monoclinic AmAl4Gd3O12 [Pm]; DFT-r2SCAN; hole effective mass at 19° from [101]: 16 m0; b-axis hole effective mass: 17 m0; hole effective mass at 19° from [10−1]: 23 m0